Calculated properties

Q: What does optB86b-vdW give for PdSe6Br2 (P-1) (remark: the crystal is unstable)?
A: The energy required to release solid Br is -0.05 eV per Br atom.